We ran HSE on SrMgCoGa2 in P4/mmm and found that its density of states within about 0.4 eV of the Fermi level is 0.235 states/eV per atom and its spin polarisation near the Fermi level is 48.69 %. When N_O in Ba2TiSnO6 in Fm-3m (1 in 24) is calculated with GGA-PBEsol, the net spin moment of the cell is 1 μB and the largest spin moment on one atom is 0.553 μB.